DFT results

- zincblende SiGe [F-43m]: DFT (LDA) volume of the unit cell 166.8 Å³, number of formula units Z 4
- ordered Hg0.8Zn0.2Se0.2Te0.8 [R3m]: r²SCAN+D3(BJ)-ATM cell volume (hexagonal axes) 972.5 Å³, number of atoms in the cell 30
- Sr4ZnTl intermetallic [P4/mmm]: DFT-r2SCAN cell volume 234.2 Å³, number of formula units Z 1
- Sn4SSeTe2 [P2/m]: MACE-MPA-0 (machine-learned potential) unit cell volume 235.8 Å³, number of formula units Z 1
- NaCuMgSnSe4 [I-4]: PET-MAD-S 1.6 (machine-learned potential) unit-cell volume (16 atoms) 427.3 Å³
- Mn2Fe4Ni [R-3m]: MACE-MPA-0 (machine-learned potential) conventional cell volume (hexagonal axes) 227.3 Å³, number of formula units Z 3
- Si2TeSe3 [C2]: DFT-r2SCAN cell volume 343.8 Å³, number of atoms in the cell 12, volume per atom 28.65 Å³
- indium copper tantalum oxide (InCuTa2O6) [R32]: DFT-PBEsol unit cell volume (hexagonal axes, Z = 3) 360.1 Å³, volume per atom 12.00 Å³
- K2NbCl6 [P-3m1]: DFT (LDA) conventional cell volume 210.8 Å³, number of atoms in the cell 9
- CaFe5As3 [P21/m]: DFT-r2SCAN cell volume 272.0 Å³, number of atoms in the cell 18
- KFeMo2O8 [P-3m1]: DFT-r2SCAN cell volume V (12 atoms) 197.3 Å³, volume per atom 16.44 Å³
- Ag3SbO4 [P-43n]: SevenNet-0 (machine-learned potential) conventional cell volume (16 atoms) 254.1 Å³, volume per atom 15.88 Å³